Calculated properties

[LDA] Ag1 Cs2 F6 Tl1 in Fm-3m (remark: doubtful: it includes the strain energy of another functional's geometry): E_form = -2.2 eV/atom